Calculated properties

| formula | symmetry | system | functional | remark | result | experiment |
|---|---|---|---|---|---|---|
| Sr2AlNbO6 | No. 123 | - | DFT-PBE | doubtful | hole effective mass (harmonic mean over directions) 1.248 m0 | - |
| rock-salt BaTe | No. 225 | - | mBJ | - | hole effective mass (harmonic mean over directions) 0.478 m0 | - |
| CdBeF4 | No. 65 | - | mBJ | - | hole effective mass (harmonic mean over directions) 1.732 m0 | - |
| SnGeTe2 | - | sheet, in-plane strain: +4%, biaxial | revPBE | - | hole effective mass (harmonic mean over directions) 0.230 m0 | - |
| zinc-blende GaP | - | - | DFT-PBEsol | - | hole effective mass (harmonic mean over directions) 0.205 m0; G_VRH 52.70 GPa; aggregate Young's modulus Y (VRH) 130.9 GPa; elastic stiffness c11 134.1 GPa; elastic stiffness c12 59.89 GPa | hole mass = 0.6 m_e (cubic), shear modulus = 56.5 GPa, Young's modulus = 142.9 GPa (zincblende, isotropic polycrystal average), C11 = 141.2 GPa (zincblende, single crystal, 300 K, n-type, 1-8e16 cm-3), C12 = 62.03 GPa (zinc blende, 300 K) |
| HgZn2S3 | No. 156 | - | DFT (LDA) | - | hole effective mass (harmonic mean over directions) 0.260 m0 | - |
| Sc2PbSnO6 | No. 146 | [1-100], [11-20] shear strain component = +4.5% | DFT-PBEsol | doubtful | hole effective mass (harmonic mean over directions) 2.125 m0 | - |
| wurtzite SiGe | P63mc | -2.4% biaxial strain in the (0001) plane | DFT (r2SCAN) | - | hole effective mass (harmonic mean over directions) 0.199 m0; strain-induced change in total energy 17.87 meV per atom; mean in-plane stress σ∥ (positive = tensile) -5.726 GPa | - |
| GaB2N2P | No. 119 | (001) biaxial strain, ε = +3.6% | DFT (r2SCAN) | - | hole effective mass (harmonic mean over directions) 0.368 m0; strain-induced change in total energy 29.42 meV per atom; mean in-plane stress σ∥ (positive = tensile) 13.09 GPa | - |
| Li3As | No. 194 | - | PBE+D3(BJ) | - | hole effective mass (harmonic mean over directions) 0.507 m0 | - |
| TiSi2C3 | No. 119 | (001) biaxial strain, ε = +1% | DFT-PBE | - | hole effective mass (harmonic mean over directions) 0.740 m0; strain-induced change in total energy 2.121 meV per atom; mean in-plane stress σ∥ (positive = tensile) 3.214 GPa | - |
| Ga2AlAs3 | No. 20 | - | PBE+D3(BJ) | - | hole effective mass (harmonic mean over directions) 0.128 m0; energy relative to the I-4m2 ordering 0.560 meV per atom | - |